crystal; space group; theory; calculated E_gap [eV]
hexagonal chromium nitride (CrN); #187; MS2; 0.00
monoclinic InSbSe; #12; HSE06; 0.40